Computed values

the Al₂BiSb(110) surface (I4̄2d, No. 122) (terminated by Al₂BiSb over Al₂BiSb) was studied in r2SCAN+rVV10, where its γ_surf equals 0.67 J/m².